r²SCAN run on 6H-perovskite LiBa3Os2O9 finished: nearest neighbours (Os–O) = 1.88 Å, nearest neighbours (Li–O) = 2.17 Å, nearest neighbours (Ba–O) = 2.89 Å
r²SCAN run on PdF4 in P212121, no. 19 finished: nearest neighbours (Pd–F) = 1.84 Å
r²SCAN run on Ag6GeF12 in R-3, no. 148 finished: nearest neighbours (Ge–F) = 1.81 Å, nearest neighbours (Ag–F) = 2.17 Å
r²SCAN run on ScCuAl in P-62m, no. 189 finished: nearest neighbours (Cu–Al) = 2.49 Å, nearest neighbours (Sc–Cu) = 2.75 Å
r²SCAN run on Na3SbF6 in P21/c, no. 14 finished: nearest neighbours (Sb–F) = 2.18 Å, nearest neighbours (Na–F) = 2.20 Å
r²SCAN run on LaPd8Al4 in I4/mmm, no. 139 finished: nearest neighbours (Pd–Al) = 2.59 Å, nearest neighbours (La–Pd) = 2.98 Å
r²SCAN run on NiPt(CN)6 in Fm-3m, no. 225 finished: nearest neighbours (C–N) = 1.15 Å, nearest neighbours (Pt–C) = 2.01 Å, nearest neighbours (Ni–N) = 2.04 Å
r²SCAN+U+rVV10 run on C4H6Mn2O6 in P21/c, no. 14 finished: nearest neighbours (H–O) = 0.96 Å, nearest neighbours (H–C) = 1.09 Å, nearest neighbours (C–O) = 1.25 Å, nearest neighbours (Mn–O) = 2.16 Å
r²SCAN run on CaLa5Pt6 in Immm, no. 71 finished: nearest neighbours (La–Pt) = 3.06 Å, nearest neighbours (Ca–Pt) = 3.22 Å
r²SCAN run on Ag2W2O7 in P-1, no. 2 finished: nearest neighbours (W–O) = 1.71 Å, nearest neighbours (Ag–O) = 2.20 Å
r²SCAN run on Rb2PuTa2O7 in I4/mmm, no. 139 finished: nearest neighbours (Ta–O) = 1.86 Å, nearest neighbours (Pu–O) = 2.70 Å, nearest neighbours (Rb–O) = 2.86 Å
r²SCAN run on Hf4AuInN2 in P-6m2, no. 187 finished: nearest neighbours (Hf–N) = 2.24 Å, nearest neighbours (Hf–Au) = 2.90 Å, nearest neighbours (Hf–In) = 3.07 Å